Calculated properties

Compound  Symmetry  System  Functional  Remark  Result
TaNi15Si24  P3m1  dilute Ta solute  r²SCAN  with the Ta on Si  dopant heat of solution ΔH_sol 0.41 eV; dissolution energy per dopant atom at saturation 1.63 eV; dopant relaxation volume 5.8 Å³; solute-vacancy binding energy 0.03 eV
AlPt15Si24  P3m1, #156  single aluminum impurity atom  r²SCAN  with the Al on Si  dopant heat of solution ΔH_sol -1.19 eV; dissolution energy per dopant atom at saturation -0.07 eV; dopant relaxation volume 1.0 Å³; solute-vacancy binding energy -0.28 eV
FeW7Ta24  Fm-3m, #225  single iron impurity atom  r²SCAN  with the Fe on Ta  dopant heat of solution ΔH_sol 0.24 eV; dissolution energy per dopant atom at saturation 0.42 eV; dopant relaxation volume -6.6 Å³